Ir4Ru3 [I4/mmm] by PBEsol+DMFT -> Sommerfeld coefficient 17.073 mJ/(mol K²)
amorphous Hf18.4Mg10.3Zr8.1O63.2 by r2SCAN+rVV10 (remark: a learned potential made the glass) -> vibrational entropy at 300 K 2.31 k_B per atom, phonon zero-point energy 68.6 meV per atom
Sn2Pt7YP2 [I4/mmm] by r²SCAN -> E_hull 70 meV per atom, E_coh 5.49 eV per atom, N(EF) 0.30 per eV per atom, Sommerfeld constant without mass enhancement 8.5 mJ/(mol K²), mass density 12.72 g/cm^3, formation energy E_f calculated with spin–orbit coupling (SOC) -0.689 eV per atom
Zn4AuTi [P6/mmm], on the lattice of ZrAuZn4 by PBEsol+DMFT -> Sommerfeld coefficient 9.996 mJ/(mol K²)